When Li$_2$Tl$_2$NpS$_4$ (space group C2/m) is calculated with r2SCAN, the convex hull distance ΔE$_{hull}$ is 24 meV atom⁻¹, the cohesive energy is 3.91 eV/atom, the ρ is 6.21 g/cm^3 and the formation energy with SOC is -1.256 eV/atom.

When Pb$_6$Sn$_6$S$_8$Te$_3$Se (space group Cm) is calculated with r2SCAN (remark: doubtful: it includes the strain energy of another functional's geometry), the energy of mixing ΔE$_{mix}$ (reference states: Pb$_3$Sn$_3$S$_4$Se$_2$ and Pb$_3$Sn$_3$S$_4$Te$_2$, both in space group P3m1) is 3.645 meV atom⁻¹.

We ran HSE06 on K$_3$Lu$_3$Se$_2$S$_4$ (space group C2/m) and found that its heat of formation is -1.97 eV/atom.

We ran r2SCAN on GdNbRu2 (space group P4/mmm) and found that its ρ is 10.51 g/cm^3, its signed distance to the hull of all other phases (positive above) is -6 meV atom⁻¹, its cohesive energy is 6.07 eV/atom and its N(E$_F$) is 0.42 per eV per atom.

We ran r2SCAN on Rb3LaNp2O9 (space group P-3m1) and found that its atomic volume is 16.8 Å^3/atom.

When CaPdAs$_2$ (space group Cmcm) is calculated with r2SCAN (remark: metallic, and in good metals electrons carry most of the heat), the Pugh's ratio B/G is 3.94, the compressional wave velocity is 4.24 km/s, the shear sound velocity is 1.85 km/s, the average speed of sound is 2.09 km/s, the θ$_{Debye}$ is 226 K and the theoretical minimum κ$_L$ is 0.58 W/m·K.

We ran HSE06 on a vacancy of Cd next to a vacancy of Cd in zinc-blende CdTe (space group F-43m) (remark: v_Cd–v_Cd(0) can rearrange into a lower defect; the host may rearrange around v_Cd–v_Cd(0); v_Cd–v_Cd can rearrange into a lower defect) and found that its metastable (0/−) charge transition level above the VBM is 1.11 eV and its metastable (0/−) charge transition level below the CBM is 0.40 eV.

When AgAu$_2$Zn$_8$ (space group Immm) is calculated with r2SCAN, the color coordinate L* is 87, the a* value is 4, the b* value is 4 and the C* is 5.

We ran r2SCAN+rVV10 on La$_4$GeTe$_3$ (space group I4/mmm) and found that its N(E$_F$) with SOC is 0.44 per eV per atom.

When C4H12I4PtS2 (space group P21/c) is calculated with r2SCAN+rVV10, the heat of formation is -0.21 eV/atom.

When FeNi2RhN (space group P4/mmm) is calculated with r2SCAN + SOC, the orbital magnetic moment of nickel with spins along c is 0.044 μ_B, the orbital magnetic moment of nitrogen with spins along c is 0.001 μ_B and the μ$_{orb}$ of Ni (spins ∥ a) is 0.030 μ_B.

When Bi$_2$GeO$_5$ (space group Cmc2$_1$) (-0.75% isotropic strain within the (100) plane) is calculated with r2SCAN+D3(BJ)+SOC, the calculated minimum direct band gap is 2.981 eV. In the lab, Bi2GeO5 (orthorhombic, Cmc21) shows an optical gap of 3.35 eV (powder, nanostructure, from absorption edge near 370 nm, nanosheet microflowers, UV-vis diffuse reflectance).

We ran r2SCAN on Hf$_3$ZrC$_2$Se$_2$ (space group P3m1) and found that its N(E$_F$) with SOC is 0.16 per eV per atom.

We ran r2SCAN on Ta$_2$Ru$_3$ (space group P2/m) and found that its magnetic moment is 0.00 μB per atom.

We ran r2SCAN+U on Ca$_4$MnF$_{10}$ (space group R-3m) and found that its bulk modulus is 94 GPa.

When MnFe5 (space group Cmmm) is calculated with r2SCAN, the heat of formation is 0.08 eV/atom.

We ran r2SCAN+rVV10 on BiAs$_3$ (space group Pmm2) and found that its principal EFG component V$_{zz}$ at the Bi site is 14.6 ×10²¹ V/m², its asymmetry parameter η of the Bi EFG tensor is 0.12, its abs(C$_Q$) for Bi is 149 MHz and its highest NQR transition frequency for Bi is 24.8 MHz.

When H$_\text{i}$ in Na$_{14}$Mg$_2$Te$_9$ (space group P-3) is calculated with r2SCAN+rVV10 with HSE06 band edges, the ZPL position for electron capture by a center of charge 0 is 1.60 eV and the d$_{FC}$ (electron capture, initial charge state 0) is 1.59 eV.

When Mn$_3$O$_2$(TeO$_3$)$_2$ (space group C2/m) is calculated with r2SCAN+U+rVV10, the calculated E$_g$^dir is 0.60 eV.

We ran r2SCAN+rVV10 on In2GaAlTe4 (space group C2) and found that its electron effective mass is 0.32 m_e.

When SnO$_2$(101) covered by CaH$_2$(001) is calculated with r2SCAN+rVV10, the work of separation is 1.83 J m-2, the minimum interfacial distance is 1.80 angstrom and the interface dipole (ID) is -2.71 eV.

We ran r2SCAN on Ca$_4$Al$_2$(CO$_3$)(OH)$_{12}$·5H$_2$O (space group P1) and found that its refractive index n for polarisation along θ = 65° from z, φ = 101° from x is 1.560, its refractive index n for polarisation along θ = 29° from z, φ = −48° from x is 1.589 and its refractive index n for polarisation along θ = 77° from z, φ = −163° from x is 1.592.

When Mn$_4$GaSb (space group P-6m2) is calculated with r2SCAN, the magnetic moment is 0.00 μB per atom.

We ran r2SCAN on BaAgScS$_3$ (space group P2$_1$/m) and found that its √⟨u²⟩ per Cartesian component for Ag at 298 K is 0.140 angstrom, its √⟨u²⟩ per Cartesian component for Ba at 298 K is 0.107 angstrom, its √⟨u²⟩ per Cartesian component for Sc at 298 K is 0.093 angstrom and its √⟨u²⟩ per Cartesian component for S at 298 K is 0.099 angstrom.